Simulation summary

compound; symmetry; case; method; remark; result
cubic CdMn7O12; -; -; r2SCAN+U; -; "average self-force constant of Cd 52 N/m; average self-force constant of Mn 306 N/m; average self-force constant of O 163 N/m"
Mn2CP2O2; C2/m; -; mTASK; -; magnetization M 0.00 μB per atom
Ga2AsP(001)–Y3Ge5 interface; -; -; r2SCAN with HSE06 band edges; "this method failed a lab check: a barrier's change between two contacts on one III–V crystal; this method failed a lab check: a barrier's change between two nitrides or other such compounds on Si or Ge"; "electron barrier height 0.686 eV; hole barrier height 1.12 eV"
BaGeO3(001)/BaS(100); -; -; r2SCAN+rVV10 with HSE06 band edges; -; "VBM of BaGeO3 relative to BaS -2.57 eV; CBM of BaGeO3 relative to BaS -0.125 eV"
Ag2B2Se3S; C2; -; r²SCAN; -; "formation energy relative to the convex hull 64 meV per atom; cohesive energy 3.76 eV per atom; ρ_calc 5.75 g cm⁻³"
Mo6GaGe; Pm-3; -; r²SCAN; -; "C11 465 GPa; C12 140 GPa; C44 113 GPa"
MoPd12In3; P4/mmm; -; r²SCAN; -; "occupation n_4d per Mo atom 5.0; DOS-weighted average of E − EF over occupied Mo 4d states -3.04 eV; occupation n_4d per Pd atom 9.3; DOS-weighted average of E − EF over occupied Pd 4d states -2.76 eV; occupation n_5s per In atom 1.1; DOS-weighted average of E − EF over occupied In 5s states -5.92 eV"
Tl2CeGeSe4; P2/m; -; r2SCAN+rVV10 shifted to the HSE06 gap; -; "b-axis refractive index at 589 nm 3.83; refractive index at 589 nm at 49° to the c axis 3.89; index of refraction at 32° to the a-axis for a wavelength of 589 nm 4.30"
AgZnAlS3; Cm; -; HSE; -; frequency of the lowest Γ-point optical mode (negative values denote imaginary frequencies) 51.88 cm^-1
RaPt2S4; P21/m; -; r²SCAN; -; "occupation n_5d per Pt atom 8.7; occupied Pt 5d band center relative to the valence band maximum -2.71 eV; occupation n_3p per S atom 4.6; occupied S 3p band center relative to the valence band maximum -3.53 eV"
HfTi2S3Se3; Cm; -; HSE06+D3; -; atomic volume 21.9 Å3/atom
BaHfIrAl; F-43m; -; GGA-PBEsol; doubtful: two programs disagree under PBEsol; heat of formation 0.04 eV per atom
BaAl2Te4; P4/nbm; La_{Ba} defect, in the growth that favours it most; r2SCAN+rVV10 with HSE06 band edges; further charges may be stable; formation energy at the VBM for charge state +1 -1.32 eV
Ba2Zn2O2TeSe; P3m1; -; r2SCAN + SOC; -; "intrinsic electrical conductivity divided by the relaxation time at 600 K 3e-05 ×10¹⁸ per Ω m s; intrinsic electrical conductivity divided by the relaxation time at 900 K 0.0025 ×10¹⁸ per Ω m s"
EuCo2As2; I4/mmm; -; r²SCAN; -; "C11 204 GPa; C12 32.4 GPa; C13 62.8 GPa; C33 91.9 GPa; C44 61.2 GPa; C66 57.7 GPa"
Rb2MnU3O12; R-3m; -; HSE; -; theoretical band gap 3.00 eV